We ran r²SCAN, harmonic on Mn3Co4Ge [I4/mmm] and found that its upper limit of the r2SCAN phonon spectrum is 322 1/cm, its r2SCAN minimum phonon frequency ω_min over cell-doubling modes (< 0 if imaginary) is 119 1/cm, its band-edge frequency ratio f_upper/f_lower of the first phononic bandgap calculated with r2SCAN (1 if no gap exists) is 1 and its harmonic vibrational heat capacity per unit volume at 298 K calculated with r2SCAN is 3.251 MJ/(m³·K). When Y2Ni3Si5 [Ibam] is calculated with r²SCAN, harmonic, the upper limit of the r2SCAN phonon spectrum is 415 1/cm, the r2SCAN minimum phonon frequency ω_min over cell-doubling modes (< 0 if imaginary) is 75 1/cm, the band-edge frequency ratio f_upper/f_lower of the first phononic bandgap calculated with r2SCAN (1 if no gap exists) is 1.03 and the harmonic vibrational heat capacity per unit volume at 298 K calculated with r2SCAN is 2.448 MJ/(m³·K).